DFT results

compound  space group  method  result
Ru₂CoNiAl₄  P4mm  PET-OMat-S (machine-learned potential)  conventional cell volume 102.1 Å³; number of formula units Z 1
AgInTeS  I2₁2₁2₁  r²SCAN+rVV10  unit cell volume 454.2 Å³; number of atoms in the cell 16